r2SCAN+U gives Ti₄Cu₃CaO₁₂ (Im3̄, No. 204) a conventional cell volume of 404.4 Å³ and a number of formula units Z of 2.
r2SCAN+rVV10 predicts that ZrSe₂S (P2₁/m, No. 11) has a cell volume V (Z = 2) of 181.9 Å³ and a volume per atom of 22.74 Å³.
GGA-PBEsol gives InAl₃SbTe₃ (Immm, No. 71) a conventional cell volume of 402.6 Å³ and a number of formula units Z of 2.
GGA-PBEsol gives Ta2Co (I4/mcm) a unit cell volume (12 atoms) of 180.7 Å³.
BEEF-vdW gives CuRbGe₂ (P4₂/mmc, No. 131) a conventional cell volume (Z = 2) of 394.2 Å³.
r2SCAN+rVV10 gives CuCoSi₂ (Fm3̄m, No. 225) a conventional cell volume (Z = 4) of 178.7 Å³.
r²SCAN predicts that Al₂MgY₂ (P4/mbm, No. 127) has a conventional cell volume (10 atoms) of 245.4 Å³.
PET-OMAD-S (machine-learned potential) gives V₂Ba₂O₇ (C2/m, No. 12) a unit-cell volume (22 atoms) of 400.0 Å³ and a volume per atom of 18.18 Å³.
r²SCAN gives ZnCuPt₂ (Pmmm, No. 47) a volume of the unit cell (4 atoms) of 55.56 Å³ and a volume per atom of 13.89 Å³.
PBE+U predicts that HgFe₂F₆ (P4₂/mnm, No. 136) has a cell volume V (Z = 2) of 256.5 Å³.
MACE-MPA-0 (machine-learned potential) gives Ag₈Hf (I4/mmm, No. 139) a unit cell volume (Z = 2) of 329.0 Å³ and a volume per atom of 18.28 Å³.
PET-OMAD-S (machine-learned potential) predicts that GaHg₂CuSe₂S₂ (P1, No. 1) has a volume of the conventional unit cell (8 atoms) of 184.6 Å³.
DFT-LDA gives NiAs-type MgSe a volume of the unit cell of 78.70 Å³ and a number of formula units Z of 2.
r²SCAN predicts that InLiS₂ (P4̄m2, No. 115) has a unit cell volume (4 atoms) of 90.73 Å³.
GGA-PBEsol predicts that HfNb2O6 (I4/mmm) has a volume of the conventional unit cell (18 atoms) of 184.3 Å³.
GGA-PBEsol gives Al₃AgZr₃Si₂ (P6̄2m, No. 189) a volume of the unit cell of 153.3 Å³ and a number of formula units Z of 1.
DFT-LDA predicts that Nb₂LiKO₆ (R3, No. 146) has a volume of the unit cell (hexagonal axes, 30 atoms) of 364.6 Å³.
r2SCAN+D4 gives Zr2Se (P63/mmc) a cell volume (6 atoms) of 130.9 Å³ and a volume per atom of 21.81 Å³.
GFN1-xTB (tight binding) predicts that In₆PAs₅ (P3m1, No. 156) has a cell volume V (Z = 1) of 333.8 Å³.
GGA-PBE predicts that L12 Sn₃La has a cell volume (4 atoms) of 111.8 Å³.
r2SCAN+U predicts that Sr4MnO5 (C2) has a cell volume V of 639.6 Å³ and a number of atoms in the cell of 40.
r²SCAN predicts that NbSc₂B₅ (Pmma, No. 51) has a cell volume V (Z = 4) of 330.9 Å³ and a volume per atom of 10.34 Å³.
PET-OMat-S (machine-learned potential) gives RuNbTiHfN₄ (P2/m, No. 10) a cell volume of 84.93 Å³, a number of atoms in the cell of 8 and a volume per atom of 10.62 Å³.
HSE06+D3 gives wurtzite InAs a unit cell volume (4 atoms) of 109.3 Å³ and a volume per atom of 27.33 Å³.